First-principles data

r2SCAN + spin-orbit coupling run on triclinic Ba(AsF6)F in No. 2, CB electrons finished: S (300 K, doping 1e+18 cm⁻³) = -492 μV K⁻¹, S (300 K, doping 1e+19 cm⁻³) = -296 μV K⁻¹, S (300 K, doping 1e+20 cm⁻³) = -123 μV K⁻¹, S (300 K, doping 1e+21 cm⁻³) = -30 μV K⁻¹
DFT-r2SCAN run on orthorhombic Zn2HgSSe2 in No. 36 finished: computed band-gap energy = 1.1 eV